At the r2SCAN+rVV10 level, Cs4VTe4 (space group P42/nmc) shows a net magnetic moment of 1.00 μB/formula unit.

According to r²SCAN, TiTaS (space group #25) has a total magnetic moment per formula unit of 0.00 μ_B.

At the r²SCAN level, NiPdP2S2 (space group #4) shows a magnetic moment of 0.00 μB per formula unit.

According to r²SCAN, Sr2Y2Se5 (space group P-1) has a magnetic moment per formula unit of 0.00 μB.